First-principles data

Compound; Space group; Functional; Remark; Result
Cl8HfZr; P2; DFT (LDA); -; "unit-cell volume 242.8 Å³; number of formula units Z 1"
LiCm2RuO6; P21/c; DFT-r2SCAN; -; conventional cell volume (20 atoms) 236.2 Å³
BaF4Sr; P4/mmm; PET-MAD-S 1.6+D3(BJ) (machine-learned potential); -; unit cell volume (6 atoms) 106.7 Å³
Ag2AlBSe4; I-4; DFT-r2SCAN; -; "unit cell volume 349.6 Å³; number of atoms in the cell 16"
RbAgPo; P4/nmm; rSCAN; -; "volume of the conventional unit cell 213.4 Å³; number of formula units Z 2; volume per atom 35.57 Å³"
cubic Na3SbSe4; -; r2SCAN+rVV10; -; "volume of the unit cell 409.3 Å³; number of atoms in the cell 16; volume per atom 25.58 Å³"
AlBN2; R3m; DFT-PBE; -; "unit-cell volume (hexagonal axes) 99.82 Å³; number of atoms in the cell 12; volume per atom 8.318 Å³"
In5NaS4Se4; F-43m; r2SCAN+rVV10; -; cell volume (56 atoms) 1410 Å³
GeHf4N2P; P-6m2; DFT-r2SCAN; -; "cell volume (Z = 1) 119.2 Å³; volume per atom 14.90 Å³"
CdO4SnZn2; Amm2; DFT-PBE; -; "unit cell volume (16 atoms) 255.6 Å³; volume per atom 15.97 Å³"
Nb3Ta2W; Cm; DFT-HSE06; -; unit cell volume (Z = 2) 210.7 Å³
BaCaZn2Sn2; P-3m1; DFT-r2SCAN; -; "unit cell volume 167.6 Å³; number of atoms in the cell 6"
Al3CuTi2; Cmmm; EAM (force field); doubtful: it relaxed to a cell whose proportions differ from the given one's by over 8%; "unit cell volume 195.3 Å³; number of formula units Z 2; volume per atom 16.27 Å³"
S2Sb; C2/m; r2SCAN+rVV10; -; "unit cell volume 574.6 Å³; number of atoms in the cell 24; volume per atom 23.94 Å³"
InAuCuSn; P3m1; DFT-r2SCAN; -; conventional cell volume (Z = 1) 81.45 Å³
Co2GaSnZn2; Amm2; MACE-MPA-0 (machine-learned potential); -; unit-cell volume (12 atoms) 193.1 Å³
Ag2CrO2; P-3m1; DFT-r2SCAN; -; volume of the conventional unit cell (Z = 1) 65.15 Å³
F6KLaSr; Imm2; DFT-r2SCAN; -; conventional cell volume (18 atoms) 302.4 Å³
EuAgGa3; I4mm; DFT-r2SCAN; not the ground state; "conventional cell volume 204.7 Å³; number of formula units Z 2"
CrCsFeLiO9V2; P21/m; DFT-r2SCAN; -; "volume of the conventional unit cell 438.0 Å³; number of formula units Z 2"
wurtzite GaN; P63mc; DFT-PBEsol; -; cell volume (4 atoms) 45.52 Å³
B4Mn; P21/c; PBE+D3; -; "unit cell volume 141.2 Å³; number of atoms in the cell 20; volume per atom 7.060 Å³"
Cd3RhYZn; R3m; PET-OMat-S (machine-learned potential); -; cell volume V (hexagonal axes, 18 atoms) 354.5 Å³
alpha-CdO4S; Pmn21; PET-OMat-S (machine-learned potential); -; "unit cell volume (12 atoms) 156.8 Å³; volume per atom 13.07 Å³"
HgSe2Sn; I-42d; vdW-DF3-opt2; -; "volume of the conventional unit cell (Z = 4) 540.4 Å³; volume per atom 33.77 Å³"
AgGa; Cmmm; CHGNet 0.3.0 (machine-learned potential); -; unit cell volume (Z = 2) 72.49 Å³
Ti2FePd9; P4/mmm; DFT-r2SCAN; -; "unit-cell volume 175.8 Å³; number of atoms in the cell 12"
Sc3Sn2Zn4; P-62m; DFT-r2SCAN; -; unit cell volume (Z = 1) 170.8 Å³
CuGaMg6; I4/mmm; OFR2; -; "volume of the conventional unit cell 306.4 Å³; number of formula units Z 2; volume per atom 19.15 Å³"
NbPd8V3; C2/m; PET-OMat-S (machine-learned potential); -; "volume of the unit cell 356.2 Å³; number of atoms in the cell 24"
Ba2CdF2Se2; P-4m2; WC; -; "volume of the conventional unit cell (7 atoms) 170.8 Å³; volume per atom 24.40 Å³"
InN4Sc3; Pmmm; DFT (LDA); -; "unit cell volume 89.70 Å³; number of formula units Z 1; volume per atom 11.21 Å³"